Calculations on tetragonal BPO<sub>4</sub>(100) on an anti-Ruddlesden-Popper Ca<sub>4</sub>P<sub>2</sub>O(001) substrate with r2SCAN+rVV10 yield a W<sub>sep</sub> of 0.36 J/m^2, a shortest interatomic distance across the interface of 2.46 Å and an interface dipole of -0.26 eV. With r2SCAN+rVV10, we obtain for B2 TiTc(110) on a tetragonal WSi<sub>2</sub>(001) substrate a W<sub>sep</sub> of 4.97 J/m^2, a shortest interatomic distance across the interface of 2.32 Å and a contact potential difference of -0.0339 eV.